{"formula": "Ti2MnRh9", "sg": "P4/mmm", "xc": "r²SCAN", "shear modulus of elasticity [GPa]": 130, "Young's modulus of elasticity [GPa]": 331, "Poisson's ratio (μ)": 0.27, "ρ_calc [g cm⁻³]": 10.7, "bulk modulus −V(∂P/∂V) [GPa]": 240, "universal anisotropy index (5G_V/GR + KV/KR − 6)": 0.56}
{"formula": "Bi2MgTe4", "sg": "R-3m", "xc": "r2SCAN+rVV10", "shear modulus of elasticity [GPa]": 16.5, "Young's modulus of elasticity [GPa]": 42.2, "Poisson's ratio (μ)": 0.28, "ρ_calc [g cm⁻³]": 6.86, "bulk modulus −V(∂P/∂V) [GPa]": 30.3, "universal anisotropy index (5G_V/GR + KV/KR − 6)": 0.50}
{"formula": "Ba2CuF6", "sg": "Cmce", "xc": "r²SCAN", "shear modulus of elasticity [GPa]": 22.6, "Young's modulus of elasticity [GPa]": 59.9, "Poisson's ratio (μ)": 0.33, "ρ_calc [g cm⁻³]": 5.51, "bulk modulus −V(∂P/∂V) [GPa]": 56.7, "universal anisotropy index (5G_V/GR + KV/KR − 6)": 0.60}
{"formula": "K2NdP5O15", "sg": "Cc", "xc": "r²SCAN", "remark": "4f levels left out", "calculated electronic band gap [eV]": 6.1}
{"formula": "Br8NpTlZn2", "sg": "R-3", "xc": "r2SCAN+rVV10", "energy above the hull (EAH) [meV atom⁻¹]": 73, "atomisation energy per atom [eV/atom]": 3.13, "ρ_calc [g cm⁻³]": 5.35, "ΔEf with SOC [eV/atom]": -1.214}
{"formula": "CoCuGaHf", "sg": "F-43m", "xc": "r²SCAN", "modulus of the Co atomic spin moment with SO coupling [Bohr magnetons]": 1.40}
{"formula": "PdPO4·H2O", "sg": "C2/c", "xc": "r2SCAN shifted to the HSE06 gap", "direct-transition absorption onset at α = 1 × 10⁴ cm⁻¹ [eV]": 2.88, "calculated onset energy in excess of the band gap Eg [eV]": 0.12, "direct-transition absorption onset at α = 10 × 10⁴ cm⁻¹ [eV]": 2.92, "direct-transition absorption coefficient α(589 nm) [per μm]": 0.00, "ideal solar cell efficiency η (thickness L = 0.5 μm, direct absorption) [%]": 6.0}
{"formula": "P2PtSc6Se3", "sg": "C2/m", "xc": "r²SCAN", "volume-normalized absorption cross section of a small nanosphere in water (400–700 nm) [μm²/μm³]": 13, "volume-normalized absorption cross section of a small nanosphere in water (700–1350 nm) [μm²/μm³]": 14}
{"formula": "PtGaO2", "sg": "R-3m", "xc": "r²SCAN", "Drude plasma frequency [eV]": 4.56, "RMS Fermi velocity [×10⁵ m/s]": 9.03, "ρ0λ product [×10⁻¹⁶ Ω m²]": 22.8, "lowest free-carrier plasma energy [eV]": 0.49, "plasma frequency along the direction where it is highest [eV]": 5.57, "ρλ along the most favorable axis [×10⁻¹⁶ Ω m²]": 15.3}
{"formula": "Ni7Pt", "sg": "Cmmm", "case": "+0.8% (001) biaxial strain", "xc": "PBEsol+DMFT", "largest persistent d-electron local moment in the paramagnet [Bohr magnetons]": 0.329, "maximum instantaneous local moment of a d shell [Bohr magnetons]": 1.047, "mass enhancement factor": 2.140}
{"formula": "AlSiTeY (0001)", "sg": "P-3m1", "xc": "r2SCAN+rVV10", "surface energy σ [J/m2]": 0.2}
{"formula": "BaPdSi3Sr", "sg": "Fmmm", "xc": "r²SCAN", "free-carrier plasma energy without interband screening [eV]": 2.93, "lowest unscreened intraband plasma energy over electric-field directions [eV]": 1.60, "lowest-energy plasmon [eV]": 11.90, "fraction of incident sunlight absorbed by an opaque specimen [%]": 57, "fraction of daylight transmitted by a 10-nm-thick film [%]": 50, "width of the hyperbolic frequency range [eV]": 0.00}
{"formula": "CuPaSe4Tl", "sg": "P2_1/m", "xc": "r2SCAN+rVV10", "Tl 6s PDOS at EF (states/eV/Tl atom)": 0.001, "Tl 6p PDOS at EF (states/eV/Tl atom)": 0.008, "Cu 3d PDOS at EF (states/eV/Cu atom)": 0.060, "Pa 6d PDOS at EF (states/eV/Pa atom)": 0.032, "Pa 5f PDOS at EF (states/eV/Pa atom)": 0.41, "Se 4p PDOS at EF (states/eV/Se atom)": 0.083}
{"formula": "S3SbSc4", "sg": "I4/mmm", "xc": "r²SCAN", "ρ_calc [g cm⁻³]": 4.147, "average nearest-neighbor distance [angstrom]": 2.638, "cell parameter a [angstrom]": 5.439, "cell parameter along the c axis [angstrom]": 10.77, "⟨d⟩ from the Sb site to its 6 NNs [angstrom]": 2.761}
{"formula": "AgCu3Ga4La2", "sg": "P-4m2", "xc": "r²SCAN", "reflectance at 450 nm [%]": 50, "reflectance at 550 nm [%]": 56, "reflectance at 633 nm [%]": 59, "reflectance at 650 nm [%]": 61}
{"formula": "Ga2Rh3V", "sg": "P4/mmm", "xc": "GGA-PBEsol", "electronic DOS in a window of about ±0.2 eV centered on the Fermi energy [states/eV per atom]": 0.503, "arithmetic mean of the Voigt and Reuss shear moduli [GPa]": 98.02, "aggregate Young's modulus Y (VRH) [GPa]": 257.3, "elastic constant C11 [GPa]": 381.5, "elastic constant C12 [GPa]": 118.8, "elastic constant C13 [GPa]": 190.1}